Holes in Rb2PaF7 (C2/c) was studied in r2SCAN + SOC (remark: The holes are so heavy that they may hop rather than move in bands, which the calculation assumes), where its Seebeck coefficient at 900 K (doping 1e+18 per cm³) equals 827 μV/K, its Seebeck coefficient at 900 K (doping 1e+19 per cm³) equals 628 μV/K, its Seebeck coefficient at 900 K (doping 1e+20 per cm³) equals 430 μV/K and its Seebeck coefficient at 900 K (doping 1e+21 per cm³) equals 232 μV/K.
Within HSE06 + SOC, n-type carriers in Rb2Pt3S4 (Fmmm) is found to have a Seebeck coefficient at 900 K (doping 1e+18 per cm³) of -738 μV/K, a Seebeck coefficient at 900 K (doping 1e+19 per cm³) of -540 μV/K, a Seebeck coefficient at 900 K (doping 1e+20 per cm³) of -343 μV/K and a Seebeck coefficient at 900 K (doping 1e+21 per cm³) of -150 μV/K.
Within r2SCAN + SOC, hole carriers in LaNbO4 (lanthanum orthoniobate) (I4_1/a) is found to have a Seebeck coefficient at 900 K (doping 1e+18 per cm³) of 865 μV/K, a Seebeck coefficient at 900 K (doping 1e+19 per cm³) of 666 μV/K, a Seebeck coefficient at 900 K (doping 1e+20 per cm³) of 468 μV/K and a Seebeck coefficient at 900 K (doping 1e+21 per cm³) of 270 μV/K.
Electrons in RbBa4Sb3O (I4/mcm) was studied in r2SCAN + SOC (remark: The undoped crystal's own electrons and holes change the coefficient by 10 μV/K or more up to 10¹⁸ per cm³ at 900 K, and the second set's often at heavier doping and lower temperature too. Those values hang on the gap, and on giving electrons and holes the same relaxation time. r2SCAN usually makes a gap too narrow. HSE06 gives these bands a gap of 1.51 eV), where its Seebeck coefficient at 900 K (doping 1e+18 per cm³) equals -635 μV/K, its Seebeck coefficient at 900 K (doping 1e+19 per cm³) equals -557 μV/K, its Seebeck coefficient at 900 K (doping 1e+20 per cm³) equals -359 μV/K and its Seebeck coefficient at 900 K (doping 1e+21 per cm³) equals -152 μV/K.